DFT results

1. monoclinic CoVO4 (space group P2/c, no. 13): SevenNet-l3i5 (machine-learned potential) cell volume V (12 atoms) 112.4 Å³
2. monoclinic CdCl2·2H2O (space group C2/m, no. 12): r2SCAN+D4 cell volume V (18 atoms) 247.9 Å³
3. CoGaSn (space group F-43m): DFT (r2SCAN) cell volume V 203.0 Å³, number of formula units Z 4
4. orthorhombic KY2CuS4 (space group Cmcm, no. 63): r2SCAN+rVV10 unit cell volume (32 atoms) 716.8 Å³, volume per atom 22.40 Å³
5. cubic Hg3CdTe4 (space group P-43m, no. 215): r2SCANh volume of the conventional unit cell (8 atoms) 280.7 Å³
6. tetragonal Nb5Ge3: DFT (PBE) volume of the unit cell (Z = 4) 537.2 Å³
7. hexagonal Mg3Sc3Pt2 (space group P-62m, no. 189): PET-OMat-S (machine-learned potential) conventional cell volume (Z = 1) 165.0 Å³, volume per atom 20.63 Å³
8. triclinic BeCdHg3Te5 (space group P1, no. 1): PET-OMat-S (machine-learned potential) unit cell volume (Z = 1) 333.2 Å³
9. tetragonal Zr2MnRh (space group P4/mmm, no. 123): DFT (PBEsol) (remark: doubtful: it relaxed to a cell whose proportions differ from the given one's by over 8%) unit cell volume (4 atoms) 65.18 Å³, volume per atom 16.30 Å³
10. Sr2BiO4 (space group Pbam): r2SCAN+rVV10 cell volume (14 atoms) 224.0 Å³
11. Sr3Sb2O8 (space group R-3m): DFT (r2SCAN) volume of the conventional unit cell (hexagonal axes, 39 atoms) 618.0 Å³, volume per atom 15.85 Å³
12. tetragonal germanium diselenide (space group I-42d, no. 122): hybrid DFT (HSE06) unit cell volume (Z = 4) 344.0 Å³, volume per atom 28.67 Å³
13. trigonal Cd5ZnS4Te2 (space group P3m1, no. 156): PET-MAD-S 1.6+D3(BJ) (machine-learned potential) conventional cell volume 322.2 Å³, number of atoms in the cell 12
14. monoclinic K3Ta2AsS11 (space group Cc, no. 9): rev-vdW-DF2 unit cell volume 1656 Å³, number of atoms in the cell 68, volume per atom 24.35 Å³
15. CaNiSn2Ge (space group I4mm): DFT (r2SCAN) unit cell volume 217.3 Å³, number of atoms in the cell 10
16. orthorhombic CuMnPO4 (space group Cmcm, no. 63): PBE+U unit cell volume (28 atoms) 314.2 Å³
17. trigonal Mo2Au (space group P-3m1, no. 164): EAM (force field) unit cell volume 98.92 Å³, number of formula units Z 2
18. orthorhombic iron palladium (space group Pmma, no. 51): DFT (LDA) volume of the conventional unit cell 50.94 Å³, number of atoms in the cell 4
19. cubic Ti6TeSe (space group Pm-3, no. 200): DFT (PBEsol) cell volume V 128.6 Å³, number of formula units Z 1, volume per atom 16.07 Å³
20. PtPdTe2Se2 (space group Pm): DFT (PBE) unit cell volume 138.1 Å³, number of atoms in the cell 6
21. cubic Fe2Rh (space group Fd-3m, no. 227): HISS (remark: doubtful) volume of the unit cell (Z = 8) 317.2 Å³, volume per atom 13.22 Å³
22. triclinic C9H6Br3F6N3O4S2 (space group P-1, no. 2): r2SCAN+rVV10 unit cell volume 879.8 Å³, number of atoms in the cell 66
23. rhombohedral Cd5SSeTe3 (space group R3m, no. 160): DFT (PBEsol) cell volume (hexagonal axes) 929.7 Å³, number of formula units Z 3
24. trigonal CsLiCuBi (space group P-3m1, no. 164): r2SCAN+rVV10 unit-cell volume 264.2 Å³, number of formula units Z 2
25. tetragonal Pd3FeAg2 (space group P4/mmm, no. 123): r2SCAN+rVV10 cell volume V 90.87 Å³, number of formula units Z 1
26. TaRhIrAl (space group Pmmm): DFT (r2SCAN) cell volume (4 atoms) 59.72 Å³, volume per atom 14.93 Å³
27. high tridymite (silica): DFT (r2SCAN) unit cell volume (Z = 4) 202.8 Å³
28. tetragonal ZnInGaSe4 (space group I-4, no. 82): WC unit cell volume (14 atoms) 347.6 Å³
29. Ba3Fe2RuO9 (space group R3m): DFT (r2SCAN) unit cell volume (hexagonal axes) 605.2 Å³, number of formula units Z 3
30. orthorhombic GdAsTe (space group Pnma, no. 62): DFT (r2SCAN) conventional cell volume 311.6 Å³, number of formula units Z 4, volume per atom 25.97 Å³
31. orthorhombic CsGdCdTe3 (space group Cmcm, no. 63): r2SCAN+rVV10 volume of the conventional unit cell (Z = 4) 895.2 Å³
32. hexagonal Zr6NiAl2 (space group P-62m, no. 189): DFT (r2SCAN) unit cell volume (Z = 1) 182.7 Å³, volume per atom 20.30 Å³